Computed values

Crystal & Space group & Theory & Total spin moment per formula unit [μB] \\
\hline
Li5Si2B12 & Amm2 & DFT-r2SCAN & 0.00 \\